Calculations on CaMo$_2$O$_4$ in Pmmn with r2SCAN+U (remark: without LO-TO splitting) yield a top optical phonon of 615 cm⁻¹.
With r2SCAN+rVV10, we obtain for C$_{12}$H$_{10}$CdCl$_2$N$_6$S$_2$ in P2/c a mean Bader charge (Cd) of 1.31 e, a mean Bader charge (C) of 0.31 e, a mean Bader charge (N) of -1.08 e, a mean Bader charge (H) of 0.24 e, a mean Bader charge (S) of 0.23 e and a mean Bader charge (Cl) of -0.71 e.
With r2SCAN+rVV10, we obtain for LiGaSiAs2Te in Cc a computed band gap of 1.63 eV.
With HSE, we obtain for RhCo$_3$Ag$_2$ in Amm2 a density of states within about 0.2 eV of the Fermi level of 0.311 states/eV per atom, a spin polarisation near the Fermi level of -4.56 % and a largest spin moment on one atom of 2.399 μB.
Calculations on La4CuNiO8 in C2/m with r2SCAN+U yield a volume of 13.6 Å³ per atom.
Calculations on a (111)-oriented NiS$_6$F$_2$ surface in C2/m (top layer F (out of SF), then Ni, F (out of SF) and S, from the bulk band edges) with r2SCAN+rVV10 yield a surface ionization energy of 6.10 eV.
Calculations on Ca$_3$MoO$_5$ in Cc with HSE (remark: the magnetic order is undecided) yield a largest atomic moment of 1.08 μB, a magnetisation of 0.20 T and a lead of parallel spins over the best other order of 0.0 meV per magnetic atom.
With r²SCAN, we obtain for Ti$_6$Ge$_2$N$_9$ in R-3m a density of 5.30 g/cm³, a cohesive energy of 6.04 eV/atom and a states at Fermi level of 0.271 per eV per atom.